Crystal	Space group	Case	Method	V/N [Å3/atom]
Sr2CaSnSe4	P2/m	-	r²SCAN+rVV10	28.6
MgInAlSe4	I-4	-	PET-MAD-S 1.6 (machine-learned potential)	27.4
La2IrZn7	P-4m2	-	r2SCAN	19.1
ordered InP0.5Sb0.5	C2	-	PET-OMat-S+D3(BJ) (machine-learned potential)	29.9
CsRbZnSe	F-43m	-	WC	32.9
CsTl4Sb2	Cmmm	-	r²SCAN+rVV10	34.8
C6H14N2Te10	P-1	-1.6% uniaxial strain along [100]	rVV10	17.8
CaMn4Sn6	I-42m	-	r2SCAN	22.2
CsZnCoTe3	C2221	-	r²SCAN+rVV10	32.8
Fr2CO3·3H2O	P2/c	-	r2SCAN	13.6
NiCuH	P4/mmm	-	r2SCAN	8.0
gamma-Ge3N4	Fd-3m	at 10 GPa	r2SCAN	9.5